First-principles data

Crystal, Symmetry, Theory, D(E) averaged from about 0.4 eV below to about 0.4 eV above EF [states/eV per atom]
tetragonal intermetallic TaCoAl2, "P4/mmm, #123", PBEsol, 0.452